{"compound": "Ba3Si4P6", "space_group": "P21/m", "method": "r2SCAN with spin–orbit coupling", "remark": "The undoped crystal's own electrons and holes change the coefficient by 10 μV/K or more up to 10¹⁹ per cm³ at 900 K, and the second set's often at heavier doping and lower temperature too. Those values hang on the gap, and on giving electrons and holes the same relaxation time. r2SCAN usually makes a gap too narrow. HSE06 gives these bands a gap of 1.08 eV", "undoped conductivity over relaxation time (best conducting, 600 K) [×10¹⁸ per Ω m s]": 0.0096, "undoped conductivity over relaxation time (best conducting, 900 K) [×10¹⁸ per Ω m s]": 0.18, "undoped conductivity over relaxation time (second, 600 K) [×10¹⁸ per Ω m s]": 0.0033, "undoped conductivity over relaxation time (second, 900 K) [×10¹⁸ per Ω m s]": 0.059, "undoped conductivity over relaxation time (third, 600 K) [×10¹⁸ per Ω m s]": 0.0030, "undoped conductivity over relaxation time (third, 900 K) [×10¹⁸ per Ω m s]": 0.041}
{"compound": "AlCu4Ti5", "space_group": "P4/mmm", "method": "r2SCAN+rVV10", "calculated band gap [eV]": 0.00}
{"compound": "Al2Ta", "space_group": "Cmmm", "method": "PET-OMat-S (machine-learned potential)", "lowest optical phonon at the zone centre (negative if imaginary) [cm⁻¹]": 123.9}
{"compound": "Cu2O5Rb3(010) surface", "space_group": "Cmcm", "method": "r2SCAN+U", "surface ionization energy [eV]": 4.18}
{"compound": "Li2O6SeSi", "space_group": "R3", "method": "DFT (PBEsol)", "static dielectric constant": 10.1}
{"compound": "Cl6Rb2W", "space_group": "C2/m", "method": "r2SCAN+U+rVV10 and HSE06", "electronic permittivity": 3.04, "ionic permittivity": 2.75, "refractive index": 1.74, "birefringence": 0.017, "reflectance below the gap": 0.074, "electronic polarisability [Å³ per formula unit]": 23.7}
{"compound": "Rb2PtBr2Cl4", "space_group": "I4/mmm", "method": "r2SCAN+rVV10 shifted to the HSE06 gap", "refractive index at 589 nm (across c)": 2.02, "refractive index at 589 nm (along c)": 2.20}
{"compound": "BS2", "space_group": "P2_1/c", "system": "phosphorus replacing sulfur, Wyckoff position 4e (0.39, 0.74, 0.78), at the chemical potential limit most favorable to the defect", "method": "r2SCAN+rVV10 with HSE06 band edges", "formation energy with Fermi level in mid gap [eV]": 1.32}
{"compound": "a-O66.67Hf16.67Si16.67", "system": "platinum interstitial defect, mean across sites", "method": "HSE06 hybrid DFT", "remark": "this method missed its lab check; a learned potential made the glass", "vertical level above valence band (charge +1 to 0) [eV]": 4.42, "vertical level below conduction band (charge +1 to 0) [eV]": 1.52, "vertical level above valence band (charge 0 to +1) [eV]": 1.00, "vertical level below conduction band (charge 0 to +1) [eV]": 4.94, "vertical level above valence band (charge -1 to 0) [eV]": 1.99, "vertical level below conduction band (charge -1 to 0) [eV]": 3.94}
{"compound": "Cu2SY6", "space_group": "P2_1/c", "method": "r2SCAN meta-GGA", "magnetisation [T]": 0.070, "spin polarisation at Fermi level [%]": 0.0}
{"compound": "C20H16F2Ge", "space_group": "Cc", "method": "r2SCAN+rVV10", "mean Bader basin volume (Ge) [Å³]": 11.9, "mean Bader basin volume (C) [Å³]": 12.0, "mean Bader basin volume (H) [Å³]": 6.8, "mean Bader basin volume (F) [Å³]": 16.2}
{"compound": "GeAt4O12", "space_group": "P-1", "system": "N on O's site, site 2i at 0.19 0.04 0.19, in equilibrium with the phases into which the crystal would decompose", "method": "r2SCAN with HSE06 band edges", "remark": "further charges may be stable", "formation energy with Fermi level in mid gap [eV]": 4.41}
{"compound": "MgRh3Sn2", "space_group": "Cmmm", "method": "r2SCAN meta-GGA", "permittivity at 633 nm (ε1)": 2.3, "permittivity at 633 nm (ε2)": 14}
{"compound": "Zn2Hg3Te5", "space_group": "I-4m2", "method": "Stillinger-Weber (force field)", "bulk modulus [GPa]": 46}
{"compound": "15R-SZn", "system": "holes in the valence band", "method": "HSE06 with spin–orbit coupling", "highest power factor over relaxation time (600 K) [×10¹⁰ W/(m K² s)]": 26, "highest power factor over relaxation time (900 K) [×10¹⁰ W/(m K² s)]": 46}
{"compound": "HfZn16", "space_group": "Cmcm", "method": "r2SCAN meta-GGA", "states at the Fermi level per eV per atom of its element (Hf 5d)": 0.74, "states at the Fermi level per eV per atom of its element (Zn 3d)": 0.006}